## PbCo2Mn4Si (space group #115)
DFT (PBEsol) results
remark: doubtful; another spin order may be lower
net magnetic moment: 2.97 μB per formula unit

## Fe2KAs2 (space group #139)
r2SCAN meta-GGA results
magnetic moment per formula unit: 0.00 μB

## bixbyite Dy2O3
r²SCAN+rVV10 results
remark: 4f moments left out
net magnetic moment: 0.00 μB per formula unit

## NaNiH3 (space group Pm-3m)
r2SCAN meta-GGA results
net moment per formula unit: 0.00 μB

## ScNpMoO6 (space group P42nm)
r2SCAN meta-GGA results
total magnetic moment per formula unit: 4.00 Bohr magnetons

## BaFeSi4O10 (space group P21212)
r²SCAN+U results
remark: the magnetic order is undecided
total magnetic moment: 4.0 μB per formula unit

## BiSn4 (space group #166)
r2SCAN meta-GGA results
magnetic moment: 0.00 μB/formula unit

## MnNb2B2 (space group #127)
r2SCAN meta-GGA results
total spin moment: 0.00 μB/formula unit

## Pd2FeSe2 (space group #72)
r2SCAN meta-GGA results
remark: other calculations of this phase find no net moment
total magnetic moment: 2.44 μB per formula unit

## Pt5NiCo3 (space group #63)
r2SCAN meta-GGA results
net magnetisation: 9.16 μB per formula unit

## PtSnV2Se8 (space group C2/m)
DFT-LDA results
remark: another spin order may be lower
total spin moment per formula unit: 2.26 μB

## Sn2BaO3 (space group #15)
HSE06+D3 results
magnetic moment: 0.00 μB/formula unit

## ZnMgO2 (space group #115)
HSE06 hybrid DFT results
magnetic moment: 0.00 μB per formula unit

## Co3Pd2Ni3 (space group Pmmm)
DFT (PBEsol) results
remark: another spin order may be lower
net moment per formula unit: 8.21 μB

## RuTiSr2O6 (space group #127)
DFT (PBE) results
magnetic moment: 1.75 μB/formula unit

## Cu2Ge (space group P4/nmm)
r2SCAN meta-GGA results
total spin moment: 0.00 μB per formula unit

## V2Na5KO2S6 (space group #4)
HSE06 hybrid DFT results
total magnetic moment per formula unit: 0.00 Bohr magnetons

## HgAg2GeTeSe3 (space group #1)
r²SCANh results
total magnetic moment: 0.00 μB/formula unit

## TaDyPb2O6 (space group #14)
r2SCAN meta-GGA results
remark: 4f moments left out
magnetic moment: 0.00 μB/formula unit

## L12 PtFe3
vdW-DF-cx results
magnetic moment per formula unit: 8.10 μB

## Na4HgVO5 (space group Cmcm)
r2SCAN meta-GGA results
total magnetic moment: 0.00 μB per formula unit

## NbScO4 (space group #14)
r2SCAN meta-GGA results
net moment per formula unit: 0.00 μB

## FeNi (space group #129)
r2SCAN meta-GGA results
net moment per formula unit: 3.37 μB

## Be2MgP2 (space group #164)
HSE06 hybrid DFT results
magnetic moment: 0.00 μB per formula unit